Computed values

Hf3Ru2Ir(110) surface in #123, 9.2 Å thick; r²SCAN; calculated energy gap: 0.00 eV